a learned potential, harmonic, at constant volume, on a structure that the potential relaxed and DFT didn't gives MnPO3F [P63mc] a harmonic heat capacity at 298 K by a learned potential of 102.0 J/(mol K). a learned potential, harmonic, at constant volume, on a structure that the potential relaxed and DFT didn't gives the Li-Ru-Al compound LiRuAl2 [Fm-3m] a harmonic heat capacity at 298 K by a learned potential of 85.2 J/(mol K). a learned potential, harmonic, at constant volume, on a structure that the potential relaxed and DFT didn't gives the Cu-Be compound CuBe [Cmcm] a harmonic heat capacity at 298 K by a learned potential of 40.8 J/(mol K). a learned potential, harmonic, at constant volume, on a structure that the potential relaxed and DFT didn't predicts that NbSiSb [P4/nmm] (element: Sb) has a harmonic heat capacity at 298 K by a learned potential of 67.2 J/(mol K). a learned potential, harmonic, at constant volume, on a structure that the potential relaxed and DFT didn't predicts that tantalum oxyphosphate (TaO(PO4)) [Imm2] has a harmonic heat capacity at 298 K by a learned potential of 112.7 J/(mol K). a learned potential, harmonic, at constant volume, on a structure that the potential relaxed and DFT didn't predicts that calcium rhodium phosphide (CaRh6P4) [P-6m2] has a harmonic heat capacity at 298 K by a learned potential of 246 J/(mol K). a learned potential, harmonic, at constant volume, on a structure that the potential relaxed and DFT didn't predicts that gadolinium scandium rhenium hydride (GdScReH6) [F-43m] (element: H) has a harmonic heat capacity at 298 K by a learned potential of 118.8 J/(mol K). a learned potential, harmonic, at constant volume, on a structure that the potential relaxed and DFT didn't predicts that Ba2PbZrO6 [P4/mbm] has a harmonic heat capacity at 298 K by a learned potential of 209 J/(mol K).